First-principles data

| compound | space group | functional | remark | result | measured |
|---|---|---|---|---|---|
| TmSiO | R-3m | DFT-r2SCAN | - | density ρ 7.18 g/cc | - |
| Fe2PdAu intermetallic | Pmma | DFT-r2SCAN | - | density ρ 12.03 g/cc; formation energy ΔEcp relative to the most competing phases 34 meV per atom; cohesive energy per atom 4.25 eV per atom; N(EF) 0.67 per eV per atom | - |
| Cu11Hg6ZnSn5BTe24 | P1 | HSEsol | - | density ρ 6.79 g/cc | - |
| RaVF6 | R-3m | DFT-r2SCAN | - | density ρ 5.470 g/cc; average nearest-neighbour interatomic distance 1.975 Å; unit cell dimension a 7.524 Å; c lattice constant 7.262 Å; average of the 6 shortest interatomic distances from the V site 1.851 Å | - |
| amorphous Co56Fe30Hf14 alloy | - | DFT-r2SCAN | a learned potential made the glass | density ρ 9.836 g/cc; average coordination number 12.615; average bond length 2.620 Å; formation energy relative to the pure elements -0.026 eV per atom | - |
| a-(HfO2)0.449(TiO2)0.427(Al2O3)0.124 | - | r2SCAN+rVV10 | a learned potential made the glass | density ρ 6.191 g/cc; Young's modulus E 130.510 GPa; average cation coordination number 5.699; average bond length 1.993 Å; formation energy relative to the pure elements -3.462 eV per atom | - |
| a-Ga9Ge30Te31Se30 | - | r2SCAN+rVV10 | a learned potential made the glass | density ρ 5.000 g/cc; Young's modulus E 24.482 GPa; average coordination number 2.858; average bond length 2.543 Å; formation energy relative to the pure elements -0.148 eV per atom | - |
| SnTiO3 | I4/m | DFT-r2SCAN | - | density ρ 4.954 g/cc; average nearest-neighbour interatomic distance 1.897 Å; unit cell dimension a 12.39 Å; c lattice constant 3.750 Å; average of the 5 shortest interatomic distances from the Sn site 2.408 Å | - |
| Y2CoTi2N5 | R-3m | DFT-r2SCAN | - | density ρ 5.38 g/cc; formation energy ΔEcp relative to the most competing phases 204 meV per atom; cohesive energy per atom 6.02 eV per atom; N(EF) 0.14 per eV per atom | - |
| YPdPt4Al2 | I4/mmm | DFT-r2SCAN | - | density ρ 13.55 g/cc; formation energy ΔEcp relative to the most competing phases -31 meV per atom; cohesive energy per atom 5.90 eV per atom; N(EF) 0.20 per eV per atom | - |
| ferroelectric orthorhombic ZrO2 | - | DFT-r2SCAN | - | density ρ 5.99 g/cc; formation energy ΔEcp relative to the most competing phases 17 meV per atom; cohesive energy per atom 7.52 eV per atom | ZrO2 (monoclinic, P21/c): density 5.7 g/cm³; ZrO2 (phase not stated): cohesive energy 7.573 eV per atom (heats of formation) |
| La2Pd2Pt4P | I4/mmm | DFT-r2SCAN | - | density ρ 12.7 g/cc | - |
| Na3BiS4 | I-43m | DFT-HSE06 | - | density ρ 3.539 g/cc; average nearest-neighbour interatomic distance 2.637 Å; unit cell dimension a 7.251 Å; average of the 4 shortest interatomic distances from the Bi site 2.432 Å | - |
| ZrGeTe4 | Cmc2_1 | r2SCAN+rVV10 | - | density ρ 6.23 g/cc; formation energy ΔEcp relative to the most competing phases -25 meV per atom; cohesive energy per atom 3.94 eV per atom | - |
| Cr2B (chromium boride) | Fddd | DFT-r2SCAN | - | density ρ 6.74 g/cc | density 6.58 g/cm³ (orthorhombic, theoretical density) |
| amorphous Fe79B11C5Si5 | - | DFT-r2SCAN | a learned potential made the glass | density ρ 7.222 g/cc; average coordination number 12.085; average bond length 2.496 Å; formation energy relative to the pure elements 0.059 eV per atom | - |
| MoRe3B4 | P3m1 | DFT-r2SCAN | - | density ρ 13.63 g/cc; cohesive energy per atom 6.93 eV per atom; N(EF) 0.336 per eV per atom | - |
| BaAg2ZnGe (barium silver zinc germanide) | Imm2 | DFT-r2SCAN | - | density ρ 7.031 g/cc; average nearest-neighbour interatomic distance 2.805 Å; unit cell dimension a 4.592 Å; b lattice parameter 4.700 Å; c lattice constant 10.75 Å; avg. distance from Ge to its 4 NNs 2.690 Å | - |
| a-Ge23Si5Te62Se10 | - | r2SCAN+rVV10 | a learned potential made the glass | density ρ 5.122 g/cc; Young's modulus E 19.506 GPa; average coordination number 2.600; average bond length 2.615 Å; formation energy relative to the pure elements 0.010 eV per atom | - |
| Ti2WRu intermetallic | Fm-3m | DFT-r2SCAN | - | density ρ 10.49 g/cc; average nearest-neighbour interatomic distance 2.695 Å; unit cell dimension a 6.224 Å; average of the 8 shortest interatomic distances from the Ru site 2.695 Å | - |
| Se5S | C2 | r2SCAN+rVV10 | - | density ρ 4.46 g/cc; formation energy ΔEcp relative to the most competing phases 9 meV per atom; cohesive energy per atom 2.76 eV per atom | - |
| Cu4TeSe5 | I4/m | DFT-PBEsol | - | density ρ 7.182 g/cc; average nearest-neighbour interatomic distance 2.528 Å; unit cell dimension a 8.219 Å; c lattice constant 5.317 Å; average of the 6 shortest interatomic distances from the Cu site 2.593 Å | - |
| CuZnSe2 (copper zinc selenide) | I-42d | DFT-r2SCAN | - | density ρ 5.56 g/cc; formation energy ΔEcp relative to the most competing phases 56 meV per atom; cohesive energy per atom 3.08 eV per atom; N(EF) 0.73 per eV per atom | - |
| BaRu2Sb2 (barium ruthenium antimonide) | I4/mmm | DFT-r2SCAN | - | density ρ 7.86 g/cc; cohesive energy per atom 4.47 eV per atom; N(EF) 0.321 per eV per atom | - |